| Formula | Symmetry | Case | Theory | Remark | Result |
|---|---|---|---|---|---|
| Cs₂K₃CuAs₂ | P6₃/mmc, hexagonal | - | r2SCAN+rVV10 | - | energy offset between the first and second valence bands 0.00 eV |
| Mg₃Zr₂ | R3̄m, rhombohedral | under biaxial strain of +3% in the (0001) plane, other dimensions fixed | EAM (force field) | - | lowest Γ-point phonon frequency excluding acoustic modes (imaginary reported as negative) 59.89 cm^-1 |
| Ba₃SrNb₂O₉ | P6₃/m, hexagonal | - | r2SCAN | - | shear modulus G 38.8 GPa; modulus of elasticity 102 GPa; transverse contraction ratio 0.31; mass density 5.56 g/cm³; bulk modulus B 87.0 GPa; Ranganathan–Ostoja-Starzewski anisotropy index 0.22 |
| Zr₁₆.₉Al₁₀.₉Hf₇.₄O₆₄.₉ glass | - | - | r2SCAN+rVV10 | a learned potential made the glass | ρ 5.75 g/cm³ |
| CuO (cupric oxide) | I4/m, tetragonal | temperature: 600 K | r2SCAN | - | median mean free path of heat carriers 42 nm; median phonon group velocity (heat-carrying modes) 2.9 km/s; τ_median of heat-conducting phonons 12 ps |
| Ir(001)/LaGaO₃(010) | - | - | r2SCAN+rVV10 | - | separation between the metal and substrate slabs 1.96 Å |
| Al₃Te₄ | R3̄m, rhombohedral | - | r2SCAN+rVV10 | - | interband imaginary permittivity ε″ at 0.5 eV 0.00; interband imaginary permittivity ε″ at 0.75 eV 0.15; interband imaginary permittivity ε″ at 1 eV 18; interband imaginary permittivity ε″ at 1.25 eV 9.6; interband imaginary permittivity ε″ at 1.5 eV 3.6; interband imaginary permittivity ε″ at 2 eV 3.6 |
| HfTa₅W₆ | C2/m, monoclinic | Nᵢ⁰, 24 atoms per supercell | r2SCAN | - | displacement d_max of the most displaced host atom 0.268 Å |
| YbPt | Pnma, orthorhombic | - | r2SCAN | - | shear modulus G 36.6 GPa; modulus of elasticity 97.3 GPa; transverse contraction ratio 0.33; mass density 14.1 g/cm³; bulk modulus B 92.9 GPa; Ranganathan–Ostoja-Starzewski anisotropy index 0.61 |
| BaSrPtZn | R3m, rhombohedral | - | r2SCAN+rVV10 | - | unscreened plasma energy of the conduction electrons 2.69 eV; localized surface plasmon resonance quality factor −ε1/ε2 at 633 nm 0.75; fraction of incident sunlight absorbed by an opaque specimen 42 %; fraction of daylight transmitted by a 10-nm-thick film 49 %; width of the energy range where the principal components of Re ε differ in sign 0.00 eV |
| LiLu₂FeO₆ | R3̄, rhombohedral | 120° spiral magnetic order | r2SCANh | - | calculated bandgap 2.3 eV |
| LaAg₃ | Cmcm, orthorhombic | - | r2SCAN | - | CIELAB lightness L* 80; a* value 3; CIELAB yellow-blue coordinate b* 5; chroma in the CIE L*a*b* colour space 6 |
| ZrTeS2 | P21/m | - | r2SCAN+rVV10 | - | average phonon frequency ⟨ω⟩ 195 cm^-1; θD (from mean phonon frequency) 375 K; maximum phonon gap width Δω_max 0 cm^-1; energy of zero-point lattice vibrations 36.3 meV/atom; specific isochoric heat capacity cv at T = 298 K 0.323 J/(g K) |
| RbGaC9Te2 | C2/m | (001) surface | r2SCAN+rVV10 | - | workfunction 4.5 eV |
| Zn0.25Cd0.75Te | P63mc | random alloy | r2SCAN+rVV10 | - | atomic volume 33 Å^3/atom |
| C₁₆H₃₀Si₂ | P1̄, triclinic | - | r2SCAN + spin-orbit coupling | - | valence-band spin splitting 0.00 meV; coefficient α of the SOC-induced valence-band spin splitting 0.00 eV Å; magnitude of the conduction-band spin splitting 0.00 meV; spin-splitting parameter α of the conduction band 0.00 eV Å |
| C9H14Br6N2O4 | P21 | on the lattice of C9H14Cl6N2O4 | r2SCAN+D3(BJ) | doubtful | hole effective mass mh* harmonically averaged over directions 6.377 mₑ |
| TiSi₂(010) [Cmcm] grown on PbS(110) [Fm3̄m] | - | - | r2SCAN+rVV10 | this method failed a lab check: work of separation | work of interfacial separation 1.51 J/m^2 |
| ZnHfN2 | P3m1 | - | r2SCAN | - | calculated bandgap 2.6 eV |
| C₃S₂ (carbon subsulfide) | Cmce, orthorhombic | at 2 GPa | rVV10 | - | lowest Γ-point phonon frequency excluding acoustic modes (imaginary reported as negative) 40.09 cm^-1 |
| KCuHfSe₂S | Cmcm, orthorhombic | - | r2SCAN | - | calculated bandgap 0.8 eV |
| Ti₃Si₄ | Cmcm, orthorhombic | - | r2SCAN | metallic, and in good metals electrons carry most of the heat | bulk modulus divided by modulus of rigidity 1.67; vl 7.84 km/s; transverse speed of sound 4.52 km/s; average sound velocity 5.02 km/s; θD 611 K; minimum lattice thermal conductivity κ_min 1.6 W/(m·K) |
| Sr₂Pb₂ErCu₃O₈ | P4/mmm, tetragonal | - | r2SCAN | - | μ_net without 4f moments 0.00 μB per formula unit |
| NiIr₂Zn₅ | I4/mmm, tetragonal | - | r2SCAN | - | shear modulus G 47.0 GPa; modulus of elasticity 130 GPa; transverse contraction ratio 0.38; mass density 12.2 g/cm³; bulk modulus B 184 GPa; Ranganathan–Ostoja-Starzewski anisotropy index 20 |